TiAuAl (space group F-43m) by r²SCAN → unit cell volume (12 atoms) 223.4 Å³
AuSnAs (space group R3m) by GGA-PBEsol → cell volume V (hexagonal axes) 260.4 Å³, number of atoms in the cell 9
Ba1 La1 Li1 S3 (space group Pnma) by r2SCAN+rVV10 → unit-cell volume (Z = 4) 575.3 Å³
Au2ReCl6 (space group P21/c) by r2SCAN+rVV10 → conventional cell volume 448.0 Å³, number of formula units Z 2, volume per atom 24.89 Å³
Sn4Cd5PbSe2Te8 (space group Amm2) by GGA-PBEsol → volume of the conventional unit cell (40 atoms) 1137 Å³
Tb2MnCo11P7 (space group Pm) by GGA-PBE → unit-cell volume (Z = 1) 253.1 Å³
chalcopyrite ZnSiSb₂ by GGA-PBEsol → volume of the unit cell (Z = 4) 432.8 Å³
NiAs-type TiTe (space group P63/mmc) by HSE → unit cell volume 82.49 Å³, number of atoms in the cell 4, volume per atom 20.62 Å³